Calculated properties

Calculations on Sr2TiPbO6 (Fm-3m) (on the lattice of Ba2TiPbO6) with PBEsol yield a frequency of the lowest Γ-point optical mode (negative values denote imaginary frequencies) of -162.6 cm^-1, a mean high-frequency relative permittivity of 5.825, a directionally averaged long-wavelength refractive index of 2.413 and an optical anisotropy Δn (n_e − n_o) of 0.000. Calculations on the (010) surface of SrLaIr2Ge4 (Amm2) (4.4 Å film) with PBEsol yield an electronic DOS in a window of about ±0.2 eV centered on the Fermi energy of 0.571 states/eV per atom. With HSE06, we obtain for SrMn3HfN5 (Cmcm) a computed bandgap energy of 0.00 eV. Calculations on InMg₂BiO₆ (R3) with r2SCAN yield a volume of 11.8 Å^3/atom. Calculations on tungsten hexachloride (P3̄m1) with r2SCAN and r2SCAN+rVV10 yield an optical permittivity ε_opt of 4.55, an ionic contribution to the dielectric constant of 2.39, a refractive index (RI) of 2.13, a linear birefringence of 0.154, an optical reflectivity at photon energies below E_g of 0.131 and an electronic polarizability α_e of 22.8 Å³ per formula unit. Calculations on NiNa₂O₂ (I4/mmm) with r2SCAN+U yield a shear modulus G of 29 GPa and a Young modulus of 73 GPa. Calculations on Ca3NiZn3 (C2/m) with r2SCAN yield a volume of 22.9 Å^3/atom. Calculations on YCuTe2 (P3m1) with r2SCAN and r2SCAN+rVV10 (remark: signs depend on the cell's orientation) yield an electronic contribution to the electro-optic coefficient r22 of -1.73 pm/V, an electronic contribution to the electro-optic coefficient r33 of 2.03 pm/V, an electronic contribution to the electro-optic coefficient r51 of 0.64 pm/V and an electronic contribution to the electro-optic coefficient r13 of 0.63 pm/V. With r2SCAN with spin–orbit coupling, we obtain for GeV₄Se₈ (I4̄m2) a V orbital moment for magnetization along the c axis of -0.020 Bohr magnetons and a V orbital moment for magnetization along the a axis of -0.021 Bohr magnetons. Calculations on anatase (titania) (sheared by +3% between the [001] and [100] axes) with CHGNet 0.3.0 (machine-learned potential) yield an energy relative to the unstrained structure of 1.011 meV/atom and a τ of 0.899 GPa. With r2SCAN, we obtain for the (001) surface of CoNi (Pbcm) an E_vac − E_F of 4.97 eV. With a learned potential, we obtain for Si₀.₆₉Ta₀.₂₁Al₀.₁OxNy glass (N/(N+O) = 0.2) a ρ_mass of 3.580 g/cm^3, an atomic number density of 69.327 atoms/nm³ and a mean coordination number (CN) of cations of 4.200. With r2SCAN, we obtain for Al2NP (P3m1) (at 5 GPa) a frequency of the lowest Γ-point optical mode (negative values denote imaginary frequencies) of 158.0 cm^-1. With r2SCAN+rVV10 with HSE06 band edges, we obtain for a Br dopant on a S site (Br_S) in zirconium trisulfide (P2₁/m) (2e (0.74, 0.25, 0.45)) (remark: further charges may be stable) a (+1/0) donor level above the valence band of 1.86 eV and a donor ionization energy (+1/0) of 0.12 eV. Calculations on PdMgCa (Pnma) with r2SCAN yield a worst-axis ρ_0λ of 19.6 ×10⁻¹⁶ Ω m². Calculations on SnCo₄Se₈ (F4̄3m) (temp. 300 K) with r2SCAN yield a force from third-order IFCs as % of that from second-order IFCs at classical thermal displacements of 16, a four-phonon percentage of the total scattering rate of heat-carrying phonons of 3 and a percentage of lattice thermal conductivity from wave-like tunnelling of 2. With r2SCAN, we obtain for Zr₄Se₅S (C2/m) a worst-axis ρ_0λ of 281 ×10⁻¹⁶ Ω m². With r2SCAN, we obtain for BiAu₆Pd₅ (Immm) a DOS at the Fermi level of 0.31 per eV per atom. With r2SCAN+U, we obtain for MoTa₂K₃O₉ (C2/m) a magnitude of the Mo spin magnetic moment with spin-orbit coupling of 0.49 Bohr magnetons. With PBEsol, we obtain for SnTa₈ (I4/mmm) an electronic DOS in a window of about ±0.2 eV centered on the Fermi energy of 1.029 states/eV per atom, an elastic modulus C11 of 201.2 GPa, an elastic modulus C12 of 210.2 GPa, an elastic modulus C13 of 165.1 GPa, an elastic modulus C33 of 261.3 GPa and an elastic modulus C44 of 88.39 GPa. With HSE06 with spin–orbit coupling, we obtain for hole carriers in GaPt₂Ti₂Sb (I4̄2d) an absolute Seebeck coefficient S(T = 300 K) at doping level N = 1e+18 cm⁻³ of 634 μV K⁻¹, an absolute Seebeck coefficient S(T = 300 K) at doping level N = 1e+19 cm⁻³ of 437 μV K⁻¹, an absolute Seebeck coefficient S(T = 300 K) at doping level N = 1e+20 cm⁻³ of 245 μV K⁻¹ and an absolute Seebeck coefficient S(T = 300 K) at doping level N = 1e+21 cm⁻³ of 87 μV K⁻¹. Calculations on IrNi₉Ge₂ (P4/mmm) with r2SCAN yield a magnitude of the Ir spin magnetic moment with spin-orbit coupling of 0.73 Bohr magnetons and a net spin magnetic moment including spin–orbit interaction of 4.14 μB per formula unit. With r2SCAN+rVV10, we obtain for C₄₀H₂₄CuN₆O₆ (P1̄) an average QTAIM atomic volume of N of 10.6 Å^3, an average QTAIM atomic volume of H of 6.0 Å^3, an average QTAIM atomic volume of Cu of 10.0 Å^3, an average QTAIM atomic volume of C of 11.4 Å^3 and an average QTAIM atomic volume of O of 15.6 Å^3. Calculations on a neutral Ir-site vacancy (V_Ir) in Al₉Cu₂Ir (P4/mmm) (48-atom host supercell, chemical potentials taken from the elemental phases) with r2SCAN-L (remark: doubtful: it includes the strain energy of another functional's geometry) yield a ΔE_f of 2.48 eV.